Computed values

At the r2SCAN meta-GGA level, orthorhombic perovskite RhNdO₃ shows a frequency of the most intense IR-active phonon of 561 cm⁻¹, an intensity of the strongest IR band of 748 km/mol, a total IR intensity of 3417 km/mol and a max. polar LO freq. of 628 cm⁻¹.

At the r2SCAN+rVV10 level, rhombohedral NpY₃Cs₄Se₈ (space group No. 166) shows a mean Bader charge on cesium atoms of 0.77 e, a mean Bader charge on yttrium atoms of 1.98 e, a mean Bader charge on neptunium atoms of 1.81 e and a mean Bader charge on selenium atoms of -1.35 e.

According to AM05, chalcopyrite cadmium germanium arsenide (space group No. 122) (+1.5% uniaxial deformation along [110]) has a volume per atom of 25 Å^3/atom.

At the r2SCAN+U level, triclinic Sn₂Ti₃Ni₃Li₄O₁₆ (space group No. 1) shows a ΔE_f of -2.2 eV per atom.

When NaGe (monoclinic, P21/c) is measured, the density is 3.09 g/cm³. At the r2SCAN meta-GGA level, monoclinic sodium germanide (NaGe) (space group No. 15) shows an energy above the convex hull of 0.0 meV atom⁻¹, an atomisation energy per atom of 2.69 eV per atom and a crystal density of 3.22 g/cm^3.

At the r2SCAN+rVV10+SOC level, monoclinic Ga₄VTa₃ (space group No. 8) shows a DOS near E_F (about ±0.4 eV) of 0.354 states/eV per atom.

At the r2SCAN meta-GGA level, orthorhombic MnCu₂YSr₂O₇ (space group No. 46) shows a mean Cu spin magnetic moment including the spin polarization it induces of 0.63 μB and a mean Mn spin magnetic moment including the spin polarization it induces of 3.98 μB.

According to r2SCAN meta-GGA, orthorhombic Pt₂Nb (space group No. 71) has a root mean square displacement (RMSD) of Nb along the crystallographic a axis at 298 K of 0.065 Å, a root-mean-square displacement of niobium atoms along b at 298 K of 0.055 Å, a root mean square atomic displacement (Nb, ∥ c, 298 K) of 0.060 Å, a root mean square displacement (RMSD) of Pt along the crystallographic a axis at 298 K of 0.064 Å, a root-mean-square displacement of platinum atoms along b at 298 K of 0.060 Å and a root mean square atomic displacement (Pt, ∥ c, 298 K) of 0.058 Å.

According to r2SCAN meta-GGA, Ag12Au6Al (space group R-3) has a 4d-projected local density of states at the Fermi level per eV per silver atom of 0.049, a 5d-projected local density of states at the Fermi level per eV per gold atom of 0.084 and a 3p-projected local density of states at the Fermi level per eV per aluminum atom of 0.64.

According to r2SCAN meta-GGA, orthorhombic AlBa₂LiGe₂ (space group No. 72) has a lightness in the CIE L*a*b* color space of 74, a redness (a*) of 1, a yellowness (b*) of -2 and a chroma in the CIE L*a*b* colour space of 2.

According to r2SCAN+rVV10, triclinic YPSe₂S₂ (space group No. 2) has an electric field gradient (EFG) V_zz at yttrium nuclei of -3.27 ×10²¹ V/m², a quadrupole asymmetry parameter for yttrium of 0.56, an electric field gradient (EFG) V_zz at phosphorus nuclei of -1.88 ×10²¹ V/m² and a quadrupole asymmetry parameter for phosphorus of 0.40.

According to HSE06 hybrid DFT, cubic SnFeRuZr (space group No. 216) has a theoretical lowest direct band-gap energy E_dir of 1.306 eV.

According to MS0, orthorhombic AlIn₃P₃As (space group No. 38) has a ΔE_f of -0.4 eV per atom.

At the r2SCAN meta-GGA level, monoclinic In₂Cu₂Se₃S (space group No. 5) shows a volume per atom of 24 Å^3/atom.

At the r2SCAN+rVV10 level, triclinic C₁₆H₃₀NiO₆ (space group No. 2) shows an energy above the convex hull of 115 meV atom⁻¹, an atomisation energy per atom of 4.42 eV per atom and a crystal density of 1.47 g/cm^3.

At the r2SCAN+rVV10 level, the (112) surface of Ag2ZnSiTe4 (space group I-4) (ending in Te over 2 Te, from the bulk band edges) shows a surface electron affinity χ of 4.3 eV.